Computed values

crystal	symmetry	theory	E$_{ads}$(O) from HSE06+D4 [eV]	E$_{ads}$(S) from HSE06+D4 [eV]	ΔE_O* − ΔE_S* at the HSE06-D4 level [eV]
BeZnSe$_2$ (1 1 2)	P-4m2	the study of adsorption in HSE06+D4 (starting from r2SCAN+rVV10's structures)	1.37	0.59	0.78